r²SCAN+rVV10 gives C4Cl2N4S4 (Pbca, no. 61) a calculated direct band gap of 1.21 eV. DFT-r2SCAN gives Al4Au3PdY2 (P-4m2, no. 115) a CIELAB lightness of 77, a color coordinate a* of 7, a b* value of 9 and a chroma in the CIE L*a*b* colour space of 12. r²SCAN+rVV10 predicts that AgCl7Pb2Rb (I-4m2, no. 119) has an E_form of -1.30 eV/atom. DFT-HSE06 gives SrWN3 (C2/m) a calculated direct band gap of 2.30 eV, a calculated electronic band gap Eg with SOC included of 2.19 eV and a calculated minimum direct band gap with spin-orbit coupling of 2.31 eV. r²SCAN+rVV10 with HSE06 band edges predicts that a TiN (110) contact to monolayer arsenene (remark: the sheet didn't stay whole; this method failed a lab check: a barrier's change between two contacts, against spectra) has an n-type barrier height of 0.77 eV and a p-type barrier height of 1.335 eV. r²SCAN + SOC predicts that electrons in Cs2U2O7 (C2/m) (remark: The undoped crystal's own electrons and holes change the coefficient by 10 μV/K or more up to 10¹⁸ per cm³ at 900 K, and the second set's often at heavier doping and lower temperature too. Those values hang on the gap, and on giving electrons and holes the same relaxation time. r2SCAN usually makes a gap too narrow. HSE06 gives these bands a gap of 2.96 eV) has a Seebeck coefficient S at T = 900 K and doping concentration 1e+18 cm⁻³ of -714 uV/K, a Seebeck coefficient S at T = 900 K and doping concentration 1e+19 cm⁻³ of -540 uV/K, a Seebeck coefficient S at T = 900 K and doping concentration 1e+20 cm⁻³ of -342 uV/K and a Seebeck coefficient S at T = 900 K and doping concentration 1e+21 cm⁻³ of -145 uV/K. r²SCAN+rVV10 gives Al2CsCuTe4 (Ima2, no. 46) a bulk modulus B0 of 15 GPa. r²SCAN+rVV10 and r²SCAN predicts that ClInS4Sb2 (C2/m, no. 12) has a wavenumber of the most intense infrared band of 114 1/cm, a highest infrared intensity among the vibrational modes of 1715 km/mol, an IR intensity summed over all modes of 4669 km/mol and a maximum polar-mode LO frequency ωLO of 348 1/cm. r²SCAN+rVV10 predicts that CaLaAgTe2Se (Cmcm) has a conduction-band density-of-states effective mass of 0.98 m_0, a CB effective density of states at 300 K of 2.4e+19 cm⁻³, an energy offset of the second conduction band from the first of 0.15 eV, a hole effective mass mp* of 0.69 m_0, a mh* (DOS) of 0.66 m_0 and a hole effective density of states (Nv) at 300 K of 1.3e+19 cm⁻³. r²SCAN+rVV10 gives Cs2O2PtRb (Pnnm, no. 58) a principal component of the electric field gradient at the cesium site of -12.1 ×10²¹ V/m², a ηQ(Cs) of 0.82, a Cs quadrupolar coupling constant CQ (absolute value) of 1.00 MHz, a highest ν_NQR(Cs) of 0.199 MHz, a principal component of the electric field gradient at the rubidium site of 13.1 ×10²¹ V/m² and a ηQ(Rb) of 0.40. DFT-r2SCAN predicts that AuO (P21/c, no. 14) has a maximum polar-mode LO frequency ωLO of 666 1/cm. DFT-HSE06 predicts that the perovskite HfS3Sr (0 0 1) surface (Pnma, no. 62) (outermost layer 2 S, subsurface S, from the bulk band edges) has a surface EA of 4.18 eV. PBEsol, at the ground state's structure predicts that B2Li3N4Y (P-3m1, no. 164) has a Ce(III) 5d level depth below EC (est.) of 0.60 eV. DFT-PBEsol predicts that CrRaS2 (P4/nmm, no. 129) ((001) in-plane biaxial strain of +4.5%) has an E_strained − E_unstrained of 42.08 meV/atom and a mean in-plane normal stress in the tension-positive convention of 5.701 GPa. DFT-HSE06 predicts that CaClO6Rh (P312, no. 149) has a calculated minimum direct band gap of 2.646 eV. r²SCAN + SOC gives Rb2Se3 (Cmc21, no. 36) a spin-orbit-induced spin splitting in the valence band of 14 meV and a conduction-band spin splitting Δc of 0.00 meV. DFT-PBEsol gives Si5C (P3m1) a N(E) within ~0.2 eV of EF of 0.141 states/eV per atom, a polarization-averaged intraband plasma energy of 1.999 eV, an intraband plasma frequency ωp (E ∥ ab) of 2.220 eV, an ωp ∥ c of 1.459 eV, an orientation-averaged ρλ product of 53.79 10⁻¹⁶ Ω m² and a basal-plane ρλ of 44.53 10⁻¹⁶ Ω m². r²SCAN+D4 gives Ga2AlN2P (Imm2) an electron effective mass m* of 0.19 m_0. r²SCAN+rVV10 with HSE06 band edges gives trigonal AgScSe2 (10-12) on monoclinic Al2Ge2O7 (100) an Ev(AgScSe2) - Ev(Al2Ge2O7) of 3.28 eV and an Ec(AgScSe2) - Ec(Al2Ge2O7) of -1.03 eV. DFT-r2SCAN predicts that BNi2Sc (P6222, no. 180) has an average net Bader charge per Sc atom of 1.64 e, an average net Bader charge per Ni atom of -0.57 e and an average net Bader charge per B atom of -0.50 e. r²SCAN+U gives BaLaFe2O6 (P4/mmm) a 3d-projected electron count per Fe site in the occupied bands of 5.6, an iron 3d band centre (filled states only, Fermi level at zero) of -6.41 eV, a 2p-projected electron count per O site in the occupied bands of 5.1 and an oxygen 2p band centre (filled states only, Fermi level at zero) of -3.03 eV. DFT-r2SCAN gives Gd2O3 (R-3m, no. 166) a G-modulus of 33 GPa and a Young's modulus of 92 GPa. Experiment gives Gd2O3 (monoclinic, C2/m) a shear modulus of 58 GPa (polycrystal, 293 K, zero porosity, read from graph). Experiment gives Gd2O3 (phase not stated) a Young's modulus of 124 GPa (ceramic, containing about 2% Tb, sintered at 1500 C). r²SCAN+rVV10 with HSE06 band edges gives C_{As} in ordered MgSn0.5Si0.5As2 (I-4, no. 82) (under the most favorable growth conditions for the defect) (remark: further charges may be stable) an E_form at the VBM (q = 0) of 3.42 eV and an E_form at the VBM (q = -1) of 3.60 eV. DFT-r2SCAN predicts that Ba3LiO6Os (R-3c, no. 167) has a magnitude of the Os spin magnetic moment with spin-orbit coupling of 1.31 μ_B.